Simulation summary

Compound & Space group & Case & Functional & Remark & Result & experiment \\
\hline
AuAg & P21/m & - & DFT (PBEsol) & - & energy of formation -0.05 eV/atom & Ag0.5Au0.5 (alloy, Fm-3m): formation enthalpy = -0.0412 eV/atom (solid solution) \\
C2H6N4S & C2/c & - & r2SCAN+rVV10 & - & electron mass (at 4° from [10−1]) 1.6 m_e; electron mass (at 3° from [101]) 3.1 m_e; electron mass (along b) 7.3 m_e & - \\
RhI3 & #148 & - & r2SCAN shifted to the HSE06 gap + SOC & - & calculated onset above band gap 0.14 eV; onset of direct absorption at 10 per μm 2.11 eV; direct absorption at 589 nm 9.6 per μm; efficiency of an ideal solar cell 0.5 μm thick by direct absorption 21.4 % & - \\
Zr3TiSb2 & #71 & - & r2SCAN meta-GGA & - & shear modulus 45.6 GPa; Young's modulus 121 GPa; Poisson ratio 0.33; density 7.20 g/cm³; hydrostatic bulk modulus 115 GPa; universal anisotropy index 1.4 & - \\
VW3 & #71 & - & SOGGA & - & energy of formation -0.08 eV/atom & - \\
sapphire (Al2O3) & - & Mg–Cu complex (Mg_Al–Cu_i) & PBE0 & Mg_Al–Cu_i(+2) can rearrange into a lower defect; Mg_Al–Cu_i can rearrange into a lower defect & transition level above valence band (+2/+1) 1.59 eV & - \\
LaMnSbO & #129 & - & r2SCAN meta-GGA & - & vibrational free energy (50 K) 34 meV/atom; vibrational free energy (100 K) 30 meV/atom; vibrational free energy (200 K) 11 meV/atom; vibrational free energy (298 K) -19 meV/atom; vibrational free energy (600 K) -152 meV/atom; vibrational free energy (1000 K) -387 meV/atom & - \\
Zr2Pt2AlBi & #122 & at 300 K & r2SCAN meta-GGA & - & lattice thermal conductivity 9.9 W/(m K); isotopically pure lattice thermal conductivity 9.9 W/(m K); lattice thermal conductivity in 100 nm grains 4.4 W/(m K); lattice thermal diffusivity 5.4 mm²/s; isochoric heat capacity 1.82 MJ/(m³ K); heat capacity weighted anharmonic linewidth percent of frequency 0.63 & - \\
Be3(PO4)2·2H2O & C2/c & - & r2SCAN shifted to the HSE06 gap & - & refractive index at 589 nm (at 37° from c) 1.54; refractive index at 589 nm (at 32° from a) 1.56; refractive index at 589 nm (along b) 1.57 & - \\
amorphous Hf–Nb–Ti–La–O (9.9 at.% Hf, 8.9 at.% Nb, 7.6 at.% Ti, 6.6 at.% La and 67.1 at.% O) & - & - & r2SCAN+rVV10 & a learned potential made the glass & electronic dielectric constant 4.52; static dielectric constant 22.8 & - \\
ScHf2NbN4 & #10 & - & r2SCAN meta-GGA & - & electrons per atom (filled shells, Sc 3d) 1.6; band centre from the Fermi level (filled shells, Sc 3d) -4.30 eV; electrons per atom (filled shells, Hf 5d) 2.3; band centre from the Fermi level (filled shells, Hf 5d) -5.07 eV; electrons per atom (filled shells, Nb 4d) 3.6; band centre from the Fermi level (filled shells, Nb 4d) -3.68 eV & - \\
SrAg2SnGe & #107 & - & r2SCAN meta-GGA & - & volume 23.5 Å³/atom & - \\